DFT results

Compound & Space group & Theory & Result \\
\hline
K$_2$NaGaH$_6$ & Fm$\bar{3}$m & HSE06 & unit cell volume (Z = 4) 532.8 Å³ \\
Ba$_6$Sr$_2$Pd & Fm$\bar{3}$m & r2SCAN+SOC & unit-cell volume (Z = 4) 2116 Å³ \\